DFT results

1. amorphous Al51La49 oxide: r²SCAN with HSE06's shift (remark: a learned potential made the glass) calculated Tauc gap 5.582 eV, refractive index at 633 nm 1.890
2. non-crystalline Se-Si (35 at.% Si, balance Se): r²SCAN with HSE06's shift (remark: a learned potential made the glass; this method failed a lab check: Tauc gap, between like materials) calculated Tauc gap 2.618 eV
3. amorphous Ta82Ba12Ti6 oxide: r²SCAN with HSE06's shift (remark: a learned potential made the glass) calculated Tauc gap 4.669 eV, refractive index at 633 nm 2.056
4. non-crystalline hafnium titanium strontium oxide (Hf0.75Ti0.16Sr0.09O1.91): r²SCAN with HSE06's shift (remark: a learned potential made the glass) calculated Tauc gap 4.44 eV, refractive index at 633 nm 2.096
5. non-crystalline (Hf0.58Ti0.33Si0.09)O2: r²SCAN with HSE06's shift (remark: a learned potential made the glass) calculated Tauc gap 4.325 eV, refractive index at 633 nm 2.143
6. non-crystalline aluminum boron calcium silicon oxide (Al0.39B0.22Ca0.2Si0.19O1.495): r²SCAN with HSE06's shift (remark: a learned potential made the glass) calculated Tauc gap 6.527 eV, refractive index at 633 nm 1.610
7. non-crystalline aluminum zirconium strontium oxide (Al0.72Zr0.21Sr0.07O1.57): r²SCAN with HSE06's shift (remark: a learned potential made the glass) calculated Tauc gap 5.684 eV, refractive index at 633 nm 1.798
8. amorphous Ti53Ta30Al17 oxide: r²SCAN with HSE06's shift (remark: a learned potential made the glass) calculated Tauc gap 4.234 eV, refractive index at 633 nm 2.182
9. non-crystalline zirconium tantalum oxide (Zr0.59Ta0.41O2.205): r²SCAN with HSE06's shift (remark: a learned potential made the glass) calculated Tauc gap 4.837 eV, refractive index at 633 nm 2.170
10. amorphous La66Si15Hf13Ba6 oxide: r²SCAN with HSE06's shift (remark: a learned potential made the glass) calculated Tauc gap 5.300 eV, refractive index at 633 nm 1.994
11. non-crystalline Te-Si-Ge (27 at.% Si and 13 at.% Ge, balance Te): r²SCAN with HSE06's shift (remark: a learned potential made the glass; this method failed a lab check: Tauc gap, between like materials) calculated Tauc gap 1.000 eV
12. amorphous Hf89Zr11 oxide: r²SCAN with HSE06's shift (remark: a learned potential made the glass) calculated Tauc gap 5.348 eV, refractive index at 633 nm 2.106
13. non-crystalline tantalum aluminum oxide (Ta0.64Al0.36O2.14): r²SCAN with HSE06's shift (remark: a learned potential made the glass) calculated Tauc gap 4.861 eV, refractive index at 633 nm 1.973
14. non-crystalline aluminum titanium silicon oxide (Al0.56Ti0.38Si0.06O1.72): r²SCAN with HSE06's shift (remark: a learned potential made the glass) calculated Tauc gap 4.237 eV, refractive index at 633 nm 1.976
15. non-crystalline Si36.2Al5.4O14N44.4: r²SCAN with HSE06's shift (remark: a learned potential made the glass) calculated Tauc gap 4.705 eV, refractive index at 633 nm 1.934